hexagonal O2 Sn1 in P6₂22 was studied in DFT-PBEsol, where its unit cell volume (9 atoms) equals 204.3 Å³.

Within BEEF-vdW, monoclinic Mo1 Nb1 Si6 Ta1 in P2 is found to have a unit cell volume (9 atoms) of 128.3 Å³ and a volume per atom of 14.25 Å³.

Within r2SCAN+U, tetragonal Ba2 Ca1 Mo1 O6 in I4/m is found to have a unit cell volume of 295.2 Å³, a number of atoms in the cell of 20 and a volume per atom of 14.76 Å³.

Ti5Mn4Fe in P4/mmm was studied in PET-OMat-S (machine-learned potential), where its unit cell volume equals 132.4 Å³ and its number of atoms in the cell equals 10.

Within DFT-PBE, Cs2TiCl6 in Fm-3m is found to have a unit cell volume (36 atoms) of 1188 Å³ and a volume per atom of 33.00 Å³.

Within DFT-PBEsol, AgCu2AsSe3S in Cm is found to have a unit cell volume (Z = 2) of 342.3 Å³ and a volume per atom of 21.39 Å³.

tetragonal Au2 Zr1 in I4/mmm was studied in WC, where its unit cell volume equals 109.9 Å³ and its number of formula units Z equals 2.

Within PET-OMat-S (machine-learned potential), hexagonal Ge2 Ir1 Ni2 Pd1 in P6̄m2 is found to have a unit cell volume of 82.34 Å³ and a number of formula units Z of 1.

rhombohedral Ag3 P1 S3 in R3c was studied in DFT-PBEsol, where its unit cell volume (hexagonal axes, 42 atoms) equals 840.9 Å³.

cubic Mg6 O8 Ti1 in Fm3̄m was studied in DFT-r2SCAN, where its unit cell volume equals 598.2 Å³ and its number of formula units Z equals 4.

tetragonal La1 Pd4 Si4 Sr1 in P4/mmm was studied in DFT-r2SCAN, where its unit cell volume (10 atoms) equals 183.9 Å³.

Within PBE+D4, tetragonal Ba1 Bi1 La1 in I4/mmm is found to have a unit cell volume (Z = 4) of 469.8 Å³ and a volume per atom of 39.15 Å³.